Within r²SCAN+rVV10 with HSE06 band edges, the point defect F_{S} in CdAl4Sb4S (#160) is found to have a transition level above valence band (+1/-1) of 0.79 eV and a transition level below conduction band (+1/-1) of 0.55 eV.